Calculated properties

Q: What does PET-OMat-S (machine-learned potential) give for Hf3Ru2Co [P4/mmm, No. 123]?
A: The lowest optical phonon frequency at Γ (imaginary shown as negative) is 66.89 cm-1.

Q: What does MACE-MPA-0 (machine-learned potential) give for GeSi10C [P3m1, No. 156] (+1.5% (11-20) biaxial strain)?
A: The lowest optical phonon frequency at Γ (imaginary shown as negative) is 58.38 cm-1.

Q: What does r2SCAN+D3(BJ) give for Rb5AuI4 [I4/mmm, No. 139] (cell parameters taken from Cs5AuI4)?
A: The lowest optical phonon frequency at Γ (imaginary shown as negative) is 15.25 cm-1, the mean clamped-ion dielectric constant is 2.612, the orientationally averaged refractive index in the long-wavelength limit is 1.616 and the birefringence Δn (n_e − n_o) is -0.004.

Task: estimate the PET-OMat-S (machine-learned potential) result for MoIrGeSi [P4mm, No. 99].
Answer: lowest optical phonon frequency at Γ (imaginary shown as negative) 43.45 cm-1

Task: estimate the PET-OMat-S (machine-learned potential) result for Fe2As2O7 [C2/m, No. 12] (cell parameters taken from Fe2P2O7) (remark: doubtful: it relaxed to a cell whose proportions differ from the given one's by over 8%).
Answer: lowest optical phonon frequency at Γ (imaginary shown as negative) -129.4 cm-1

Task: estimate the DFT (r2SCAN) result for Cd2Pb2SeS3 [C2, No. 5] (cell parameters taken from Cd2Hg2SeS3).
Answer: lowest optical phonon frequency at Γ (imaginary shown as negative) -52.22 cm-1

Task: estimate the DFT-PBEsol result for AgBS2 [C2/m, No. 12].
Answer: lowest optical phonon frequency at Γ (imaginary shown as negative) 72.68 cm-1

Task: estimate the PET-OMAD-S (machine-learned potential) result for orthorhombic SrCuO2 (-2% (010) biaxial strain).
Answer: lowest optical phonon frequency at Γ (imaginary shown as negative) 80.28 cm-1

Q: What does hybrid DFT (HSE06) give for CaZnOSe [P63mc]?
A: The lowest optical phonon frequency at Γ (imaginary shown as negative) is 53.52 cm-1.

Q: What does DFT (LDA) give for zincblende copper(II) oxide (uniaxial strain ∥ [110]: +2.4%, transverse dimensions constant)?
A: The lowest optical phonon frequency at Γ (imaginary shown as negative) is 359.9 cm-1.

Task: estimate the MACE-MPA-0 (machine-learned potential) result for Y2In2AlN5 [R-3m, No. 166].
Answer: lowest optical phonon frequency at Γ (imaginary shown as negative) 68.05 cm-1

Task: estimate the PET-OMat-S (machine-learned potential) result for IrPtNi2Ge2 [P4mm].
Answer: lowest optical phonon frequency at Γ (imaginary shown as negative) 80.53 cm-1